Crystal	Space group	Functional	Result
Au$_{4}$GaSn$_{5}$	Immm	r²SCAN	unit cell volume (Z = 2) 494.8 Å³; volume per atom 24.74 Å³
W$_{2}$IrNi	Pmm2	optB88-vdW	volume of the unit cell 57.61 Å³; number of formula units Z 1
MoWSb$_{3}$	Cm	PET-MAD-S 1.6 (machine-learned potential)	unit-cell volume 427.2 Å³; number of atoms in the cell 20
La$_{2}$Au	Fm$\bar{3}$m	r²SCAN	unit cell volume 400.6 Å³; number of atoms in the cell 12